## Sc4SiC2S (space group P-6m2)
r²SCAN results
VLT (10 nm film): 34 %
hyperbolic spectral bandwidth Δ(ħω): 0.57 eV
mean ε2 over 800–2500 nm (interband only, no Drude term): 6.0

## rubidium copper chromium sulfide (Rb2Cu2CrS4) (space group P42/mcm)
r²SCAN results
fully spin-polarised energy range at the top of the valence band: 0.54 eV
spin splitting between the conduction band edges: 0.81 eV

## rubidium barium protactinium sulfide (Rb3Ba2PaS6) (space group C2/m)
r2SCAN+rVV10 results
electric field gradient Vzz at Ba: 8.15 ×10²¹ V/m²
ηQ(Ba): 0.04
Ba quadrupolar coupling magnitude: 46.5 MHz
position of the highest-frequency peak in the barium NQR spectrum: 23.3 MHz
electric field gradient Vzz at Pa: 3.56 ×10²¹ V/m²
ηQ(Pa): 0.37

## rhombohedral Bi2Se3 (space group R-3m)
r2SCAN+rVV10 results
root-mean-square displacement of Bi along one axis at 0 K: 0.037 angstrom
root-mean-square displacement of Se along one axis at 0 K: 0.045 angstrom

## SrCaPt (space group F-43m), neutral Ca vacancy, 48-atom cell, from the pure elements
r2SCAN+D3(BJ)+SOC results
remark: doubtful
energy of formation: 1.21 eV

## magnesium tin oxide (Mg2SnO4) (space group Pbam), calculated at 300 K
r²SCAN results
phonon thermal conductivity in the a direction inside one 100 nm grain: 5.7 W/mK
single-grain lattice thermal conductivity κl (b axis, 100 nm grain): 5.1 W/mK
lattice thermal conductivity along the c axis within a single 100 nm grain: 11 W/mK

## sodium nickel iron oxide (Na3Ni2FeO6) (space group C2/m)
r2SCAN+U results
computed band gap: 0.69 eV

## Co (space group Pm-3n)
r²SCAN results
B0: 215 GPa
measured: Co (P63/mmc): bulk modulus = 181.5 GPa